At the PBE level, Ti₂C (No. 227) shows a cell volume V of 644.2 Å³, a number of atoms in the cell of 48 and a volume per atom of 13.42 Å³. At the SevenNet-l3i5 (machine-learned potential) level, SrAl₂HfO₆ (No. 123) shows a cell volume V (Z = 1) of 102.0 Å³. According to PET-MAD-S 1.6 (machine-learned potential), MoIr₈ (No. 139) has a cell volume V of 259.1 Å³ and a number of formula units Z of 2. At the PET-OMat-S (machine-learned potential) level, LaNiGe (No. 129) shows a cell volume V of 126.0 Å³ and a number of atoms in the cell of 6. At the PBE level, Ra₄AuHg₂Tl (No. 123) shows a cell volume V of 318.3 Å³ and a number of atoms in the cell of 8. At the r2SCAN+U+rVV10 level, Ta₂VO₇ (No. 52) shows a cell volume V of 449.6 Å³ and a number of formula units Z of 4. According to r2SCAN, ZnSnF6 (R-3) has a cell volume V (hexagonal axes, 24 atoms) of 318.5 Å³. According to PBEsol, V6GaPb (Pm-3) has a cell volume V of 114.1 Å³, a number of formula units Z of 1 and a volume per atom of 14.26 Å³. According to PBEsol, Ca₂Cu₃O₆ (No. 10) has a cell volume V (Z = 1) of 137.7 Å³. According to r2SCAN, TiVC (No. 156) has a cell volume V of 35.64 Å³, a number of formula units Z of 1 and a volume per atom of 11.88 Å³. According to LDA, BaSnSO₆ (No. 216) has a cell volume V of 439.3 Å³ and a number of formula units Z of 4. At the r2SCAN+SOC level, V₄NbC₄ (No. 87) shows a cell volume V of 186.0 Å³ and a number of formula units Z of 2.